First-principles data

At the HSE06+SOC level, mobile holes (h⁺) in MgSrH4 in Cmc21 shows an absolute Seebeck coefficient S(T = 600 K) at doping level N = 1e+18 cm⁻³ of 580 uV/K, an absolute Seebeck coefficient S(T = 600 K) at doping level N = 1e+19 cm⁻³ of 383 uV/K, an absolute Seebeck coefficient S(T = 600 K) at doping level N = 1e+20 cm⁻³ of 205 uV/K and an absolute Seebeck coefficient S(T = 600 K) at doping level N = 1e+21 cm⁻³ of 93 uV/K. At the SevenNet-l3i5 (machine-learned potential) level, Al5AgNi2 in P2 shows a bulk modulus K of 123 GPa. At the BEEF-vdW level, AlRh2Nd2 in Immm (at 5 GPa) shows a total magnetic moment per atom of 1.39 μB/atom. At the HSE06+SOC level, mobile holes (h⁺) in BiAgSr2 in Fm-3m shows an absolute Seebeck coefficient S(T = 900 K) at doping level N = 1e+18 cm⁻³ of -37 uV/K, an absolute Seebeck coefficient S(T = 900 K) at doping level N = 1e+19 cm⁻³ of -24 uV/K, an absolute Seebeck coefficient S(T = 900 K) at doping level N = 1e+20 cm⁻³ of 81 uV/K and an absolute Seebeck coefficient S(T = 900 K) at doping level N = 1e+21 cm⁻³ of 86 uV/K.